[rev-vdW-DF2] ReTe2 (space group P6_3/mmc): lowest optical phonon at the zone centre (negative if imaginary) = 22.95 cm⁻¹